Computed values

We ran HISS on C2Cl4N3P [Cmcm] (+1.5% biaxial strain in the (010) plane, other dimensions held) and found that its theoretical minimum direct band gap is 5.516 eV.
We ran HSE06, on the structure from r2SCAN, of the electrons alone, at long wavelengths on tetragonal CaCrO4 (calcium chromate(VI)) [I4_1/amd] and found that its optical birefringence from the HSE06 hybrid functional is 0.098 and its HSE06 refractive index is 1.805.